LiAuBi [F-43m]
functional: anisotropic Eliashberg theory in PBEsol
superconducting temperature by anisotropic Eliashberg theory: 0.2 K

Li3CrS2 [F-43m, #216]
functional: r2SCAN
calculated band gap: 1.26 eV

beta-molybdenum diboride, +1.5% equibiaxial strain in (0001)
functional: PBEsol
resistivity at 300 K: 9.9 μΩ cm
expt.: unstrained MoB2 (hexagonal, P6/mmm): resistivity = 45 μΩ cm

Sr2NiNbO6 [I4/m, #87]
functional: r2SCAN
remark: the magnetic order is undecided
largest atomic moment: 0.92 μB
magnetisation: 0.00 T
size of the spin polarisation at Fermi level: 0.0 %
lead of parallel spins over the best other order: -1 meV per magnetic atom